| Formula | Symmetry | System | Method | Result |
|---|---|---|---|---|
| α-SrSiO3 | C2/c | - | DFT-r2SCAN | vibrational Helmholtz energy A_vib at 50 K 80 meV/atom; vibrational Helmholtz energy A_vib at 100 K 79 meV/atom; vibrational Helmholtz energy A_vib at 200 K 70 meV/atom; vibrational Helmholtz energy A_vib at 298 K 53 meV/atom; vibrational Helmholtz energy A_vib at 600 K -30 meV/atom; vibrational Helmholtz energy A_vib at 1000 K -192 meV/atom |
| chalcopyrite ZnGeAs2 | I-42d | - | DFT-r2SCAN | longitudinal sound velocity 4.93 km s⁻¹ |
| MoSI | F-43m | calculated at 300 K | DFT-r2SCAN | median MFP of heat-carrying phonons 44 nm; median group velocity of heat-carrying phonons 2.3 km s⁻¹; median relaxation time of heat-carrying phonons 19 ps |
| RbLaO2(10-14) grown on Si(110), lattice match 2 | - | - | r²SCAN+rVV10 with HSE06 band edges | VBO (RbLaO2 relative to Si) -1.31 eV; CBO (RbLaO2 relative to Si) 2.32 eV |
| LiPuN2 | I41/amd | - | DFT-r2SCAN | ρλ along the worst axis 82.1 ×10⁻¹⁶ Ω m²; transport spin polarization 100 % |
| Ir5Pt | Cmmm | recoil-free γ-ray resonance absorption by iridium-193 | DFT-r2SCAN | site-averaged isomer shift δIS (rel. to Ir metal) -0.11 mm/s |
| LiCuPa2Se6 | P1 | - | r²SCAN+rVV10 | formation energy relative to the convex hull 91 meV/atom; cohesion energy 4.79 eV per atom; volumetric mass density 6.42 g/cm³; energy of formation including the spin-orbit interaction -1.232 eV per atom |
| SrAu2O4 | I41/a | - | DFT-r2SCAN | volumetric mass density 9.21 g/cm³; decomposition energy ΔEd (compound minus competing phases) -219 meV/atom; cohesion energy 4.07 eV per atom |